Calculated properties

crystal  symmetry  system  theory  remark  CBM effective mass [m₀]
VTiCl6  P-31m, no. 162  -  r2SCAN+U+rVV10  -  1.90
InAuS2  P42/m, no. 84  -  MGGAC  -  1.64
AlNi2Hf2As  I-42d, no. 122  +1% axial strain in the [001] direction  GGA-PBEsol  doubtful  0.48
InYO3  Pna21, no. 33  -  SCAN+rVV10  -  0.38
C13H18N2O4  Cc, no. 9  -  r2SCAN+rVV10  -  13.00
C9H10N4O  P-1, no. 2  -  r2SCAN+rVV10  -  4.20
Ca2Sr2Sb2Se  I4/mmm, no. 139  -  r²SCAN  -  0.30
CrRbSe2  R3m, no. 160  -  r²SCAN  -  0.52
Zn2LiNaK2Se4  C222, no. 21  -  GGA-PBEsol  -  0.18
SnFr2I6  Fm-3m, no. 225  -  r2SCAN+rVV10  -  0.24
C2H6O2N4  P21/c, no. 14  -  r2SCAN+rVV10  -  2.30
Pd3Ti2ZrSi3  P3m1, no. 156  -  SCAN+rVV10  -  1.02
K3AsO3S  R3c, no. 161  -  r²SCAN  -  0.49
PdZnSr3O6  R-3c, no. 167  -  r²SCAN  -  7.60
SnPbO3  P4/mbm, no. 127  -  GGA-PBEsol  -  0.60
C36H34O4  P-1, no. 2  -  r2SCAN+rVV10  -  1.40